{"compound": "corundum V2O3", "space_group": "R-3c", "method": "r2SCAN", "remark": "doubtful", "unit cell volume (hexagonal axes, Z = 6) [Å³]": 300.1}
{"compound": "orthorhombic Ca4Cu3In", "space_group": "Pmm2", "method": "r2SCAN", "volume of the conventional unit cell (Z = 1) [Å³]": 203.8}
{"compound": "orthorhombic Pd5PtGe3", "space_group": "Amm2", "method": "PBE", "volume of the unit cell (Z = 2) [Å³]": 280.7, "volume per atom [Å³]": 15.59}
{"compound": "orthorhombic CsTcO(OH)F2", "space_group": "Pnma", "method": "r2SCAN", "conventional cell volume (28 atoms) [Å³]": 399.0}
{"compound": "cubic Ba6MgPbO2", "space_group": "Fm-3m", "method": "r2SCAN+D3(BJ)", "unit cell volume (40 atoms) [Å³]": 1333}
{"compound": "tetragonal Rb2CdF4", "space_group": "I4/mmm", "method": "r2SCAN+rVV10", "volume of the unit cell [Å³]": 265.0, "number of atoms in the cell": 14}
{"compound": "hexagonal ZrSe", "space_group": "P6_3/mmc", "method": "PET-MAD-S 1.6 (machine-learned potential)", "cell volume [Å³]": 80.82, "number of atoms in the cell": 4}
{"compound": "hexagonal LaCu2Ga", "space_group": "P6_3/mmc", "method": "SevenNet-0 (machine-learned potential)", "remark": "doubtful: it relaxed to a cell whose proportions differ from the given one's by over 8%", "cell volume V (8 atoms) [Å³]": 154.0}
{"compound": "ω-elemental tantalum", "space_group": "P6/mmm", "method": "EAM (force field)", "unit-cell volume [Å³]": 52.28, "number of atoms in the cell": 3}
{"compound": "orthorhombic YNiGe3", "space_group": "Cmmm", "method": "r2SCAN", "conventional cell volume (Z = 4) [Å³]": 357.2}
{"compound": "trigonal barium aluminum tantalate", "space_group": "P-3m1", "method": "r2SCAN", "conventional cell volume (30 atoms) [Å³]": 393.9}
{"compound": "tetragonal HfPd", "space_group": "P4/nmm", "method": "r2SCAN", "unit cell volume [Å³]": 72.66, "number of atoms in the cell": 4}
{"compound": "cubic MgHfIrZn", "space_group": "F-43m", "method": "HSE06", "unit-cell volume [Å³]": 265.7, "number of atoms in the cell": 16}
{"compound": "hexagonal Y3NiPt2In3", "space_group": "P-62m", "method": "r2SCAN", "volume of the conventional unit cell (9 atoms) [Å³]": 189.3}
{"compound": "KZr2AsS2", "space_group": "P-3m1", "method": "r2SCAN", "cell volume (Z = 1) [Å³]": 132.5}
{"compound": "In3AsSb2", "space_group": "Imm2", "method": "PET-OMat-S (machine-learned potential)", "conventional cell volume (Z = 2) [Å³]": 409.0}
{"compound": "rhombohedral TlSrHfTaO6", "space_group": "R3", "method": "r2SCAN", "unit cell volume (hexagonal axes) [Å³]": 407.7, "number of formula units Z": 3}
{"compound": "orthorhombic LaSn2Se2I3", "space_group": "Cmcm", "method": "r2SCAN", "cell volume V [Å³]": 1125, "number of formula units Z": 4, "volume per atom [Å³]": 35.17}
{"compound": "cubic Ca6ScS8", "space_group": "Fm-3m", "method": "r2SCAN", "unit cell volume (60 atoms) [Å³]": 1439}
{"compound": "orthorhombic Cu2SBr2", "space_group": "Pmmm", "method": "LDA", "volume of the unit cell [Å³]": 111.9, "number of atoms in the cell": 5}
{"compound": "PVO4", "space_group": "Cmmm", "method": "SevenNet-0 (machine-learned potential)", "remark": "not the ground state", "conventional cell volume (12 atoms) [Å³]": 110.9}
{"compound": "orthorhombic IrNi5PtAg", "space_group": "I2_12_12_1", "method": "r2SCAN", "remark": "doubtful", "cell volume (32 atoms) [Å³]": 402.8, "volume per atom [Å³]": 12.59}
{"compound": "tetragonal UCr2Si2", "space_group": "I4/mmm", "method": "r2SCAN", "conventional cell volume (Z = 2) [Å³]": 170.0}
{"compound": "cubic plutonium monosilicide", "space_group": "Fm-3m", "method": "PBEsol", "remark": "not the ground state", "unit cell volume (8 atoms) [Å³]": 185.0, "volume per atom [Å³]": 23.13}
{"compound": "tetragonal Y5Pd2Pt", "space_group": "I4/mcm", "method": "r2SCAN", "conventional cell volume [Å³]": 783.7, "number of formula units Z": 4}
{"compound": "tetragonal HfNbAl2", "space_group": "I4/mmm", "method": "r2SCAN", "cell volume [Å³]": 140.7, "number of atoms in the cell": 8}
{"compound": "monoclinic Ca2Ti3O8", "space_group": "C2/m", "method": "HSE06", "unit-cell volume (Z = 2) [Å³]": 318.8}
{"compound": "Ge", "space_group": "C2/m", "method": "CHGNet 0.3.0 (machine-learned potential)", "volume of the unit cell [Å³]": 397.5, "number of atoms in the cell": 16}
{"compound": "hexagonal Sc2HfB6", "space_group": "P6/mmm", "method": "r2SCAN", "cell volume (9 atoms) [Å³]": 89.73}
{"compound": "monoclinic Ba16W7ReO39N", "space_group": "Cm", "method": "HSE06", "conventional cell volume (Z = 2) [Å³]": 1970}
{"compound": "Sr2YPd4Ge3", "space_group": "P-4m2", "method": "r2SCAN", "unit cell volume (10 atoms) [Å³]": 211.5, "volume per atom [Å³]": 21.15}
{"compound": "trigonal CaZn2N2", "space_group": "P-3m1", "method": "HSEsol", "unit cell volume [Å³]": 59.80, "number of atoms in the cell": 5, "volume per atom [Å³]": 11.96}